[PBEsol+DMFT] VAg₂ (C2/m, monoclinic): coefficient of the T-linear term in the electronic heat capacity = 14.697 mJ/(mol K²)
[r2SCAN meta-GGA] Tl₂Mg(SeO₄)₂·6H₂O (P2₁/c, monoclinic): vib. entropy (50 K) = 99 J/(mol K), vib. entropy (100 K) = 220 J/(mol K), vib. entropy (200 K) = 415 J/(mol K), vib. entropy (298 K) = 574 J/(mol K), vib. entropy (600 K) = 933 J/(mol K), vib. entropy (1000 K) = 1243 J/(mol K)
[r2SCAN meta-GGA] NbRh2Cu (P4/mmm): hull distance = 0.0 meV/atom, cohesive energy = 5.72 eV per atom, density of states at the Fermi level = 0.22 per eV per atom, Sommerfeld constant without mass enhancement = 2.04 mJ/(mol K²), D_calc = 10.72 g/cc
[r2SCAN meta-GGA] Ca₂ZnIn (P4/mmm, tetragonal): hull distance = 33 meV/atom, cohesive energy = 2.42 eV per atom, density of states at the Fermi level = 0.40 per eV per atom, Sommerfeld constant without mass enhancement = 3.80 mJ/(mol K²), D_calc = 4.07 g/cc
[r2SCAN meta-GGA] Ba₂ZnPaO₆ (Fm-3m, cubic): hull distance = 52 meV/atom, cohesive energy = 5.81 eV per atom, density of states at the Fermi level = 0.28 per eV per atom, Sommerfeld constant without mass enhancement = 6.7 mJ/(mol K²), D_calc = 7.39 g/cc, formation energy with SOC = -2.941 eV per atom
[r2SCAN meta-GGA] Sm₃Os₂O₁₀ (P-1, triclinic): hull distance = 3 meV/atom, density of states at the Fermi level = 0.21 per eV per atom, Sommerfeld constant without mass enhancement = 7.3 mJ/(mol K²), D_calc = 8.87 g/cc, total magnetic moment without the 4f contribution = 0.00 μB per formula unit, formation energy with SOC = -2.491 eV per atom
[r2SCAN, harmonic, at constant volume] IrSi2 (Fm-3m): Cv (r2SCAN, harmonic, T = 298 K) = 66.3 J/(mol K)
[r2SCAN meta-GGA] ordered Hf₀.₅Ti₀.₅N (P4/mmm, tetragonal): hull distance = 46 meV/atom, cohesive energy = 7.04 eV per atom, density of states at the Fermi level = 0.40 per eV per atom, Sommerfeld constant without mass enhancement = 1.88 mJ/(mol K²), D_calc = 9.90 g/cc, formation energy with SOC = -1.883 eV per atom